CaLa2IrO6 [P21/c]
functional: HSE06
calculated Eg^dir: 1.56 eV